- NaFeF3 in Cmcm: r2SCAN+U and HSE06 strongest infrared line 330 cm-1, strongest infrared line's intensity 239 km/mol, total infrared intensity 981 km/mol, highest polar longitudinal frequency 520 cm-1
- CuInGeSe4 in I-4, at 600 K: r2SCAN+rVV10 cubic forces at classical thermal displacements percent of harmonic 28, four phonon percent of heat carrying phonons scattering 22, tunnelling percent of conductivity 5
- Lu2In2S in R-3m, #166: r²SCAN (remark: without LO-TO splitting) highest zone-center phonon frequency 309 cm⁻¹
- bcc Ta: r²SCAN electron phonon coupling lambda 1.02, superconducting temperature 8.7 K, superconducting temperature anisotropic 9.0 K, superconducting temperature by McMillan's formula 8.8 K, superconducting temperature by Allen and Dynes formula 9.2 K, superconducting gap 1.5 meV [expt.: electron–phonon coupling constant 0.65, superconducting temperature 4.4 K (bcc, bulk)]
- Mn3B4 in Immm, #71: SCAN spin moment of Mn 2.45 μB [expt.: ordered moment 0.44 μB (powder, for Mn, Mn at 4(g) site, neutron diffraction)]
- Ba2Sn3O8 in C2/m: r²SCAN (remark: without LO-TO splitting) highest zone-center phonon frequency 619 cm⁻¹
- BaBSe3 in P21/c, #14: r2SCAN+rVV10 field gradient Vzz (Ba) 5.33 ×10²¹ V/m², field gradient's asymmetry (Ba) 0.35, quadrupole coupling size (Ba) 30.4 MHz, highest NQR line (Ba) 15.5 MHz, field gradient Vzz (B) 2.18 ×10²¹ V/m², field gradient's asymmetry (B) 0.49
- cubic ZnS, Cu(Zn): r2SCAN with HSE06 band edges (remark: further charges may be stable) zero phonon line (electron capture at charge 0) 1.86 eV, relaxation energy (electron capture at charge 0) 0.24 eV, mean phonon energy (electron capture at charge 0) 26 meV, lower bound on the Huang Rhys factor (electron capture at charge 0) 9.4, classical barrier to nonradiative capture (electron capture at charge 0) 2.68 eV, emission peak if radiative (electron capture at charge 0) 1.62 eV
- largely disordered NbSc in contact with a-HfSiO4, with 4.5 O/nm² at the interface: r²SCAN (remark: a learned potential made the glass; this method failed its lab check) effective work function 3.899 eV
- MgGa6Sn2 in C2/m, #12: r²SCAN width of hyperbolic range 0.00 eV, mean interband ε2 from 800 to 2500 nm 104
- La3MnGa3 in C2/m, #12: r²SCAN mean Bader basin volume (La) 26.3 Å³, mean Bader basin volume (Mn) 18.9 Å³, mean Bader basin volume (Ga) 27.7 Å³
- VIrRhCo in Pmmm, #47, at 4 GPa: SevenNet-l3i5 (machine-learned potential) volume 12.9 Å³ per atom
- TmNi3Ga2 in P6/mmm, #191: r²SCAN interband ε2 (3 eV) 11, interband ε2 (5 eV) 7.5
- In4GaAs4Sb in I-4m2, #119, +1.5% biaxial strain parallel to (001), zero out-of-plane strain: r²SCAN lowest optical phonon at the zone centre (negative if imaginary) 39.03 cm⁻¹
- Cu2POF5 in Imm2, #44: r²SCAN (remark: doubtful: it relaxed to a cell whose proportions differ from the given one's by over 8%) lowest optical phonon at the zone centre (negative if imaginary) -114.4 cm⁻¹, mean electronic relative permittivity 2.448, long-wavelength refractive index (mean over directions) 1.565
- AgAuIn2 in Amm2, #38: r2SCAN+SOC formation energy -0.14 eV per atom
- La6As2P3Se in C2/m: r2SCAN+rVV10 elastic constant (C44) 73.2 GPa, elastic constant (C55) 39.3 GPa, elastic constant (C66) 35.2 GPa, elastic constant (C15) 17.5 GPa, elastic constant (C25) -9.5 GPa, elastic constant (C35) -7.9 GPa
- SrWO4 in P4/nbm, #125, O(i): HSE transition level above valence band (+2/+1) 0.50 eV, transition level below conduction band (+2/+1) 4.84 eV, transition level above valence band (+1/0) 1.34 eV, transition level below conduction band (+1/0) 4.00 eV, transition level above valence band (0/-2) 2.84 eV, transition level below conduction band (0/-2) 2.50 eV
- Zr2Mn3Sn in P63/mmc, #194: r²SCAN states at the Fermi level per eV per atom of its element (Zr 4d) 0.61, states at the Fermi level per eV per atom of its element (Mn 3d) 0.37, states at the Fermi level per eV per atom of its element (Sn 5s) 0.009, states at the Fermi level per eV per atom of its element (Sn 5p) 0.15
- Ca2InN2 in C2/m: r²SCAN mean Bader basin volume (Ca) 13.2 Å³, mean Bader basin volume (In) 26.2 Å³, mean Bader basin volume (N) 17.1 Å³
- Ca2Cu7Al3 in P2/m, #10: r²SCAN states at the Fermi level 0.45 per eV per atom
- La3RuAl3Sn2 in P-62m, #189: r²SCAN plasma frequency 2.39 eV, rms Fermi velocity 3.44 ×10⁵ m/s, resistivity times mean free path 32.2 ×10⁻¹⁶ Ω m², lowest plasma frequency 2.38 eV, highest plasma frequency 2.41 eV, resistivity times mean free path along best axis 27.6 ×10⁻¹⁶ Ω m²
- Hf2ZrSi in Cmcm, #63: r²SCAN interband ε2 (0.5 eV) 38, interband ε2 (0.75 eV) 27, interband ε2 (1 eV) 28, interband ε2 (1.25 eV) 27, interband ε2 (1.5 eV) 27, interband ε2 (2 eV) 21
- AgCuS in Cmcm, #63: r²SCAN nearest neighbours (Cu–S) 2.26 Å, nearest neighbours (Ag–S) 2.45 Å
- SbP3O4F4 in P1, #1: HSE06+D3(BJ) calculated smallest direct gap 4.440 eV
- Li2PbNiO4 in Imma: r2SCAN+U distance to the next valence band of its spin 0.13 eV
- ZrRhCu in Imm2, #44: r²SCAN mean interband ε2 from 800 to 2500 nm 25
- Cu2PuI8 in C2/m: r2SCAN+U+rVV10 formation energy -0.61 eV per atom
- V2GaC(10-10) [P63/mmc]/InAs(110) [F-43m] interface: r2SCAN+rVV10 shortest distance across 2.49 Å, interface dipole -0.04 eV
- Ag2GaBS4 in I-4, #82: r²SCAN Frohlich coupling (hole) 0.85, Frohlich coupling (electron) 0.41
- LaTiSb2 in P4/nmm, (101) surface, 11.9 Å film: HSEsol work function 4.11 eV
- Ba4Po3S in Pm-3m: GGA-PBEsol (remark: without LO-TO splitting) highest zone-center phonon frequency 111 cm⁻¹